Computed values

SrGeO3 [No. 221] was studied in DFT-r2SCAN, where its mean linear thermal expansion (100 K) equals 5.3 ppm/K, its mean linear thermal expansion (200 K) equals 9.6 ppm/K, its mean linear thermal expansion (300 K) equals 11.7 ppm/K, its mean linear thermal expansion (400 K) equals 12.7 ppm/K, its mean linear thermal expansion (500 K) equals 13.2 ppm/K and its mean linear thermal expansion (700 K) equals 13.8 ppm/K.